First-principles data

orthorhombic lanthanum disulfide | r²SCAN | highest LO frequency of the IR-active modes: 447 cm^-1
HfNbFe2 (Fm-3m) | r²SCAN | unscreened Drude plasma energy: 3.90 eV | lowest plasmon energy: 20.03 eV | solar absorptance of an opaque sample: 41 % | fraction of daylight transmitted by a 10-nm-thick film: 17 % | interband ε2 averaged over 800–2500 nm: 37
Zn0.25Mg0.75GeAs2 (I-42d), random alloy | r²SCAN | mixing energy: 5.9 meV atom⁻¹ | symmetric Margules parameter W: 0.127 eV per shared site | theoretical density: 4.42 g/cm³ | volume in excess of the Vegard's law prediction: 0.1 %
Li2NiO3 (C2/m) | r2SCAN+U+SOC | intrinsic σ/τ at 900 K: 0.00052 ×10¹⁸ per Ω m s
C6H3Li2N3O7 (P21) | r2SCAN+rVV10 | largest phonon frequency in the Brillouin zone: 3197 cm^-1 | DOS-weighted average phonon frequency ωav: 800 cm^-1 | Debye temperature θD from the average phonon frequency: 1535 K | largest gap in the phonon spectrum: 1395 cm^-1 | ZPVE: 148.8 meV atom⁻¹ | constant-volume specific heat capacity at 298 K: 1.05 kJ/(kg K)
SnGe2SiS8 (P-4), on the lattice of SnGe2SiSe8 | MACE-MPA-0 (machine-learned potential) | lowest zone-center optical phonon frequency (negative if imaginary): 36.30 cm^-1
TaNbO2Br4I2 (Cm) | r2SCAN+D3(BJ) | hole eff. mass (directional harmonic avg.): 1.414 m0 | maximum zone-centre phonon frequency ω_max of the modelled cell: 412.9 cm^-1
In4NP3 (P3m1) | HSE | theoretical bandgap energy: 0.00 eV
SnBiPS (Pmn21) | r2SCAN+rVV10 | theoretical density: 6.24 g/cm³ | E_compound − E_competing phases: 72 meV atom⁻¹ | cohesion energy: 3.35 eV atom⁻¹
Ca2LaLu (P4mm) | LDA | density of states within about 0.2 eV of the Fermi energy: 1.222 states/eV per atom | average Fermi velocity: 1.780 10⁵ m/s
Cs2HgO2 (I4/mmm), p-type transport | HSE06+SOC | thermopower at 300 K for a doping level of 1e+18 cm⁻³: 689 uV/K | thermopower at 300 K for a doping level of 1e+19 cm⁻³: 491 uV/K | thermopower at 300 K for a doping level of 1e+20 cm⁻³: 297 uV/K | thermopower at 300 K for a doping level of 1e+21 cm⁻³: 130 uV/K
WNi6Rh (I4/mmm) | r²SCAN | unscreened Drude plasma energy: 3.46 eV | −Re(ε)/Im(ε) at a wavelength of 633 nm: 0.24 | solar absorptance of an opaque sample: 32 % | fraction of daylight transmitted by a 10-nm-thick film: 13 % | width of the hyperbolic frequency range: 0.00 eV | interband ε2 averaged over 800–2500 nm: 65
BaP3 (P21/c), p-type transport | HSE06+SOC | thermopower at 900 K for a doping level of 1e+18 cm⁻³: 757 uV/K | thermopower at 900 K for a doping level of 1e+19 cm⁻³: 559 uV/K | thermopower at 900 K for a doping level of 1e+20 cm⁻³: 360 uV/K | thermopower at 900 K for a doping level of 1e+21 cm⁻³: 163 uV/K
MnFeRhGa (P-4m2) | r²SCAN | mean atoms-in-molecules (AIM) charge on Mn: 0.65 e | mean atoms-in-molecules (AIM) charge on Fe: 0.13 e | mean atoms-in-molecules (AIM) charge on Rh: -0.98 e | mean atoms-in-molecules (AIM) charge on Ga: 0.20 e
Sr2PdAl4Si3 (P-4m2) | r²SCAN | CIELAB lightness: 76 | a* (CIELAB colour): 6 | b* (CIELAB color): -4 | C* value in CIELAB color space: 7
In0.5Ga0.5As/In0.25Al0.75As on InP(001) | HSE06+SOC | conduction band discontinuity ΔEc (positive if higher in the second layer): 0.780 eV | valence band discontinuity ΔEv (positive if higher in the first layer): 0.322 eV | theoretical band gap Eg of the first layer: 0.652 eV | theoretical band gap Eg of the second layer: 1.75 eV
YMgIn (P63/mmc) | r²SCAN | number of 4d electrons per yttrium atom in filled states: 2.4 | occupied Y 4d band centre relative to EF: -1.80 eV | number of 5s electrons per indium atom in filled states: 1.3 | occupied In 5s band centre relative to EF: -5.80 eV | number of 5p electrons per indium atom in filled states: 2.8 | occupied In 5p band centre relative to EF: -1.95 eV
C10Br8N2 (P21/c) | rVV10 | V/N: 20.2 Å^3/atom
MgFe3O(PO4)3 (P21/m) | r2SCAN+U | effective density of states for holes at T = 300 K: 1.3e+20 cm⁻³ | valence-band separation Ev1 − Ev2 within the VBM spin channel: 0.00 eV | splitting between the highest spin-up and highest spin-down valence states: 0.05 eV
C4HF3N2O (P21/c) | HSE | theoretical minimum direct band gap: 4.18 eV | theoretical band gap with SOC: 4.18 eV
alpha-alumina, Zr dopant on an Al site next to a C dopant on an Al site | PBE0 (remark: C_Al–Zr_Al(0) has rearranged away from the named sites; C_Al–Zr_Al(-2) has rearranged away from the named sites; the host may rearrange around C_Al–Zr_Al(-2)) | trap level Et − Ev (2−/0): 6.16 eV
MnFeSiO4 (Pnma) | r2SCAN+U | electron m* (∥ b): 0.46 m0 | me*[001]: 0.47 m0 | electron m* (∥ a): 0.48 m0
tetragonal CuAlS2 (110) deposited on trigonal Te (10-10) | r2SCAN+rVV10 with HSE06 band edges | valence band discontinuity ΔEv (positive if higher in the film): -0.704 eV | conduction band discontinuity ΔEc (positive if higher in the film): 2.02 eV
NaScPb2O6 (R3), +0.5% biaxial strain in the (10-10) plane | LDA | theoretical bandgap energy: 0.99 eV
ordered Ga0.625Al0.375 (C2/m) | r²SCAN | 46 component of the elastic stiffness tensor in Voigt notation: 2.7 GPa
ordered Ga0.8Al0.2Sb (Cm) | PET-MAD-S 1.6 (machine-learned potential) | V/N: 29.0 Å^3/atom
MoSeS (P-6m2) | r2SCAN+rVV10 and r2SCAN | max. longitudinal piezo coefficient e: 0.00 C m⁻² | max. longitudinal piezo coefficient d: 0.0 pC/N | largest shear component of the piezoelectric strain tensor: 0.1 pC/N | absolute value of the hydrostatic piezoelectric modulus dh: 0.0 pC/N | effective g33 along the optimum direction: 0.2 mV m/N | maximum k_t²: 0.0 %
A-lanthanum oxide, H interstitial defect next to a Sr dopant on a La site | HSE | pair binding energy for Sr_{La}^{1-} + H_{i}^{1+} -> (Sr_{La}-H_{i})^{0} (positive = bound): 0.27 eV | pair binding energy for Sr_{La}^{1-} + H_{i}^{1-} -> (Sr_{La}-H_{i})^{2-} (positive = bound): -0.08 eV
beta-AgI (P63mc) | r2SCANh | theoretical minimum direct band gap: 2.51 eV; vs observed: band gap 2.8 eV (wurtzite, 300 K)
YSeI (Pmmn), -2% biaxial strain in the (001) plane | LDA | lowest zone-center optical phonon frequency (negative if imaginary): 36.99 cm^-1
BaPt2P3 (P21/c), S on P's site, site 4e at 0.07 0.12 0.57 | HSE | trap level Et − Ev (0/1+): 0.46 eV | trap depth Ec − Et (0/1+): 0.01 eV
LiHo3Ge2O8F2 (C2/c), Mg dopant on a Li site | HSE (remark: 4f levels left out) | trap level Et − Ev (1−/1+): 5.03 eV | trap depth Ec − Et (1−/1+): 1.15 eV